Simulation summary

Formula  Symmetry  Case  observed  Theory  Remark  Result
Ge6TiTe8  R-3  -  -  r2SCAN+rVV10  -  m_h* (harmonic average over directions) 0.416 m0
ZnHgMg2Te4  Pmm2  -  -  N12  -  m_h* (harmonic average over directions) 0.264 m0; Voigt–Reuss–Hill shear modulus 15.20 GPa; Hill Young's modulus E_H 40.29 GPa; VRH Poisson's ratio 0.325; longitudinal acoustic velocity (polycrystalline average) 3.326 km s⁻¹
AlSc3In2N6  Pm  -  -  DFT (LDA)  -  m_h* (harmonic average over directions) 0.431 m0
Ba2O8I3Br  C2  -  -  DFT (r2SCAN)  -  m_h* (harmonic average over directions) 1.392 m0; frequency of the highest optical mode at Γ in the computed cell 736.6 1/cm
NaBSe2  I-42d  -  -  DFT (r2SCAN)  -  m_h* (harmonic average over directions) 0.405 m0
GaSc3In2N6  Pm  -  -  DFT (PBEsol)  -  m_h* (harmonic average over directions) 0.491 m0
rhombohedral MoLu6O12  -  -  -  DFT (r2SCAN)  doubtful  m_h* (harmonic average over directions) 2.112 m0
Zn2HgCdTe4  Pm  +1.2% biaxial strain in the (001) plane  -  GLLB-SC  -  m_h* (harmonic average over directions) 0.149 m0
Ag2UO4  I4/mmm  -  -  DFT (PBEsol)  -  m_h* (harmonic average over directions) 1.127 m0; Voigt–Reuss–Hill shear modulus 25.85 GPa; Hill Young's modulus E_H 72.03 GPa; stiffness matrix element C11 176.7 GPa; stiffness matrix element C12 79.71 GPa
rock-salt ZnO  Fm-3m  -1.5% uniaxial strain along [111]  unstrained ZnO (wurtzite, P63mc): hole mass 0.59 m_e  mBJ  doubtful  m_h* (harmonic average over directions) 0.935 m0
V4K3CsN8  P-4m2  -  -  DFT (PBEsol)  doubtful  m_h* (harmonic average over directions) 0.258 m0
C10H14O4Pt  P-1  -1.6% biaxial strain in the (001) plane  -  r2SCAN+D3(BJ)  doubtful  m_h* (harmonic average over directions) 2.015 m0
AgLiB2S4  I-4  +3.38% shear strain between [110] and [001]  -  DFT (PBEsol)  doubtful  m_h* (harmonic average over directions) 0.996 m0
Ta2Ca4O9  P63/m  -  -  optPBE-vdW  -  m_h* (harmonic average over directions) 2.894 m0
HgPbTeSe  Cm  -  -  DFT (LDA)  doubtful: it relaxed to a cell whose proportions differ from the given one's by over 8%  m_h* (harmonic average over directions) 0.573 m0
GeH8  I-4m2  at 1 GPa  -  rev-vdW-DF2  doubtful: two programs disagree under rev-vdW-DF2  m_h* (harmonic average over directions) 2.309 m0